Computed values

| Formula | Space group | Theory | Result |
|---|---|---|---|
| Sc2InN | R-3m | r2SCAN | interband ε2 (0.5 eV) 21; interband ε2 (0.75 eV) 25; interband ε2 (1 eV) 12; interband ε2 (1.25 eV) 12; interband ε2 (1.5 eV) 13; interband ε2 (2 eV) 13 |
| RbPbPS4 | P212121 | r2SCAN+rVV10 | bulk modulus 20 GPa |